Calculated properties

Crystal; Symmetry; System; Theory; Intragranular κ_lat along the a axis (grain size 100 nm) [W/(m·K)]; Lattice contribution to the thermal conductivity along b within one grain of size 100 nm [W/(m·K)]; Lattice contribution to the thermal conductivity along c within one grain of size 100 nm [W/(m·K)]
Ba5TeS4; C2/m; at 300 K; r2SCAN+rVV10; 1.7; 2.0; 1.8